Simulation summary

1. SrMgGa (C2/m): r2SCAN Sr 4d partial density of states at the Fermi level per eV per Sr atom 0.65, Ga 4s partial density of states at the Fermi level per eV per Ga atom 0.031, Ga 4p partial density of states at the Fermi level per eV per Ga atom 0.78